* orthorhombic YAlC (space group Cmcm, #63): r²SCAN total spin moment 0.00 μB/formula unit
* cubic Ti8Cr4InSn3 (space group P-43m, #215): r²SCAN magnetic moment 0.92 μB/formula unit
* trigonal LiCrS2 (space group P-3m1, #164): r²SCAN total magnetic moment 0.00 μB/formula unit
* orthorhombic VSbP (space group Pmn21, #31): r2SCAN+rVV10 net moment per formula unit 1.8 μB
* hexagonal Cr2MoN3 (space group P-62c, #190): r²SCAN (remark: doubtful; another spin order may be lower) total spin moment per formula unit 3.02 μB
* EuCu3Fe4O12 (space group Im-3): r²SCAN magnetic moment 7.66 μB/formula unit
* monoclinic scandium metaphosphate (space group Cc, #9): r²SCAN magnetic moment per formula unit 0.00 μB
* tetragonal SrCuSeF (space group P4/nmm, #129): r²SCAN net moment 0.00 μB/formula unit
* rhombohedral InMo2O2 (space group R-3m, #166): r²SCAN total magnetic moment 0.00 μB/formula unit
* monoclinic AlWO2Cl4 (space group C2/m, #12): r2SCAN+U+rVV10 net magnetic moment 0.00 μB per formula unit
* tetragonal Ti3MoRh (space group I4mm, #107): r²SCAN net magnetic moment 0.00 μB per formula unit
* Ti3SnO8 (space group P2/m): r²SCAN net moment 0.00 μB/formula unit